First-principles data

crystal & symmetry & method & shear modulus [GPa] & elastic modulus (E) [GPa] & transverse contraction ratio & ρ_calc [g/cc] & bulk modulus −V(∂P/∂V) [GPa] & universal anisotropy index A^U \\
\hline
thallium(III) iodate (Tl(IO3)3) & #148 & r2SCAN+rVV10 & 16.3 & 43.0 & 0.32 & 6.13 & 38.1 & 2.1 \\